{"compound": "Sc4AsSe2S", "space_group": "P2/m", "method": "DFT-r2SCAN", "enthalpy of formation [eV atom⁻¹]": -1.86}
{"compound": "tetragonal BaMg2InGe", "space_group": "I4mm", "method": "DFT-r2SCAN", "stiffness coefficient c11 [GPa]": 78.6, "stiffness coefficient c12 [GPa]": 24.6, "stiffness coefficient c13 [GPa]": 25.6, "stiffness coefficient c33 [GPa]": 74.7, "stiffness coefficient c44 [GPa]": 42.4, "stiffness coefficient c66 [GPa]": 31.8}
{"compound": "Ag3UCl8", "space_group": "C222", "method": "r²SCAN+U", "average Bader volume of Ag [Å³]": 22.2, "average Bader volume of U [Å³]": 17.5, "average Bader volume of Cl [Å³]": 31.7}
{"compound": "monoclinic Ca3Ga2O6", "space_group": "P21/c", "method": "DFT-r2SCAN", "bulk modulus [GPa]": 86}